Crystal; Symmetry; Method; Result
Fe4Ir3Rh; Pmmm; r2SCAN; "energy above the hull (EAH) 3 meV atom⁻¹; atomization energy per atom 5.89 eV atom⁻¹; D(EF) 0.25 per eV per atom; bare Sommerfeld coefficient 4.64 mJ/(mol K²); density 14.06 g cm⁻³; spin-orbit-corrected formation energy per atom -0.198 eV atom⁻¹"
Ca4La4IrRu; I4/mmm; PBEsol+DMFT; Sommerfeld coefficient γ 18.65 mJ/(mol K²)